Computed values

crystal	symmetry	theory	permittivity at 633 nm (ε1)	permittivity at 633 nm (ε2)
Zr8NiCu3	P4/mmm	DFT (r2SCAN)	-1.8	22